Calculated properties

Q: What does r2SCAN give for BaV2SiO8 in P-3 (at 300 K)?
A: The frequency below which heat is carried in 100 nm grains (50%) is 139 cm-1 and the frequency below which heat is carried in 100 nm grains (90%) is 426 cm-1.